Simulation summary

| Compound | Symmetry | Theory | Result |
|---|---|---|---|
| Sr2TiRuO6 | I4/m | MACE-MPA-0 (machine-learned potential) | cell volume V 249.4 Å³; number of formula units Z 2; volume per atom 12.47 Å³ |
| rhombohedral ZnSnS$_3$ | R$\bar{3}$, rhombohedral | r2SCAN+D3(BJ) | cell volume V (hexagonal axes) 636.0 Å³; number of atoms in the cell 30 |
| Mg5Rh6Si | Cmmm | SevenNet-0 (machine-learned potential) | cell volume V 351.7 Å³; number of formula units Z 2 |
| monoclinic Ta$_2$S$_5$ | P2/m, monoclinic | r2SCAN | cell volume V 172.4 Å³; number of formula units Z 1; volume per atom 24.63 Å³ |
| monoclinic Hf$_3$Ta$_2$O$_{11}$ | P2$_1$/c, monoclinic | HSE06 | cell volume V (Z = 4) 664.3 Å³ |
| CsZnAuS2 | Cmme | r2SCAN+rVV10 | cell volume V (Z = 4) 512.2 Å³ |
| monoclinic La$_2$CdSi$_2$ | C2/m, monoclinic | PBEsol | cell volume V 480.5 Å³; number of formula units Z 4 |
| Ti4Ni4SnGeSi2 | Pm | PBE | cell volume V 172.5 Å³; number of atoms in the cell 12; volume per atom 14.38 Å³ |
| cubic potassium fluoride (KF) | Fm$\bar{3}$m, cubic | PBEsol | cell volume V (Z = 4) 148.0 Å³ |
| PtGe | P213 | r2SCAN | cell volume V 131.9 Å³; number of atoms in the cell 8 |
| monoclinic Sc$_4$HfTiIr$_6$ | C2/m, monoclinic | PBEsol | cell volume V (24 atoms) 387.1 Å³ |
| niobium germanium carbide MAX phase | P6$_3$/mmc, hexagonal | PET-OMat-S (machine-learned potential) | cell volume V 116.7 Å³; number of atoms in the cell 8; volume per atom 14.58 Å³ |
| fcc silver | - | PBE0 | cell volume V 70.72 Å³; number of atoms in the cell 4 |
| scheelite-type barium tungstate | I4$_1$/a, tetragonal | r2SCAN | cell volume V 404.6 Å³; number of formula units Z 4; volume per atom 16.86 Å³ |
| triclinic C$_7$H$_5$Br$_2$NO$_2$ | P$\bar{1}$, triclinic | HSE06+D3(BJ) | cell volume V (34 atoms) 416.7 Å³; volume per atom 12.26 Å³ |
| TaV2B4P | P-6m2 | r2SCAN | cell volume V 76.56 Å³; number of formula units Z 1 |
| orthorhombic Ti$_2$Cr$_2$N$_3$ | Fmmm, orthorhombic | PBEsol | cell volume V (Z = 4) 264.6 Å³ |
| NbVAu2 | P4/mmm | HSE06 | cell volume V (Z = 1) 65.03 Å³ |
| LiSiB | P63mc | HSE06 | cell volume V 61.32 Å³; number of atoms in the cell 6; volume per atom 10.22 Å³ |
| MgCdCu3Sn | P63mc | r2SCAN | cell volume V 194.4 Å³; number of formula units Z 2 |
| NiAs-type molybdenum mononitride | - | PBE+D3(BJ) | cell volume V (Z = 2) 39.44 Å³ |
| LiSbTe2 | R-3m | PET-OMat-S (machine-learned potential) | cell volume V (hexagonal axes) 345.3 Å³; number of formula units Z 3 |
| trigonal In$_3$NAs$_2$ | P3m1, trigonal | MACE-MPA-0 (machine-learned potential) | cell volume V 295.4 Å³; number of formula units Z 2 |
| rhombohedral SnGe$_8$C | R3m, rhombohedral | r2SCAN | cell volume V (hexagonal axes) 654.8 Å³; number of formula units Z 3; volume per atom 21.83 Å³ |
| tetragonal MnAu$_6$ | P4/mmm, tetragonal | r2SCAN | cell volume V 130.0 Å³; number of atoms in the cell 7 |
| rock-salt titanium nitride | Fm$\bar{3}$m, cubic | rev-vdW-DF2 | cell volume V (8 atoms) 76.06 Å³ |
| hexagonal Y$_3$PdAl$_3$Ge$_2$ | P$\bar{6}$2m, hexagonal | r2SCAN | cell volume V (Z = 1) 178.6 Å³ |
| rhombohedral Y$_2$PPo | R$\bar{3}$m, rhombohedral | r2SCAN+rVV10 | cell volume V (hexagonal axes, Z = 3) 319.7 Å³ |
| HfV3O8 | P-4m2 | PBE | cell volume V (12 atoms) 121.6 Å³; volume per atom 10.14 Å³ |
| ZrV2C | P63/mmc | PET-OMat-S (machine-learned potential) | cell volume V (8 atoms) 111.3 Å³ |
| monoclinic Eu$_2$Ir$_2$HgSn$_3$ | Cm, monoclinic | r2SCAN | cell volume V (16 atoms) 369.0 Å³ |
| orthorhombic CaSO | Imm2, orthorhombic | HSE06 | cell volume V 110.1 Å³; number of formula units Z 2 |